When VMgRbO4 (space group F-43m, no. 216) is calculated with r²SCAN, the energy above the convex hull is 52 meV/atom, the cohesive energy (E_coh) is 5.27 eV/atom and the D_calc is 2.59 g/cm^3.